| Crystal | Space group | Method | Result |
|---|---|---|---|
| Mn2Se4Zn | Fd-3m | PBE | volume of the conventional unit cell 1220 Å³; number of atoms in the cell 56 |
| AlGaIn2P4 | Cm | PBE | volume of the conventional unit cell 375.6 Å³; number of atoms in the cell 16; volume per atom 23.48 Å³ |
| AlMoNb4 | P4/mmm | HISS | volume of the conventional unit cell (Z = 1) 101.7 Å³ |
| GaAl3As3P | R3m | PET-MAD-S 1.6+D3(BJ) (machine-learned potential) | volume of the conventional unit cell (hexagonal axes) 526.5 Å³; number of formula units Z 3 |
| GeNi2PY | I4mm | PBEsol | volume of the conventional unit cell (10 atoms) 145.8 Å³; volume per atom 14.58 Å³ |
| L12 Au3Ni | Pm-3m | RPBE | volume of the conventional unit cell 67.42 Å³; number of formula units Z 1 |
| BeBr3K | Cmc2_1 | MS1 | volume of the conventional unit cell 652.7 Å³; number of formula units Z 4 |
| OSSr2 | R-3m | r²SCAN | volume of the conventional unit cell (hexagonal axes, 12 atoms) 264.4 Å³ |
| MnFe2IrO6 | C2/m | r2SCAN+U | volume of the conventional unit cell (20 atoms) 217.2 Å³ |
| half-Heusler BiGdPd | - | HSEsol | volume of the conventional unit cell (Z = 4) 294.2 Å³ |
| Al3Ga2La3O14Sn | P321 | HSE06 | volume of the conventional unit cell (Z = 1) 296.3 Å³ |
| GaAl4P5 | I-4m2 | r²SCAN | volume of the conventional unit cell (20 atoms) 410.1 Å³; volume per atom 20.50 Å³ |